According to PBEsol, BaCaNb₂O₆ [P4/mmm] has a volume of the conventional unit cell of 130.6 Å³ and a number of formula units Z of 1.

At the LDA level, MgSnO2 [P4/nmm] shows a volume of the unit cell of 113.7 Å³ and a number of formula units Z of 2.

According to HSE06, Hf₄PtZn [Cmmm] has a unit-cell volume of 236.4 Å³ and a number of atoms in the cell of 12.

At the r2SCAN+D3 level, CsCl-type ruthenium aluminide shows a volume of the conventional unit cell of 26.16 Å³ and a number of atoms in the cell of 2.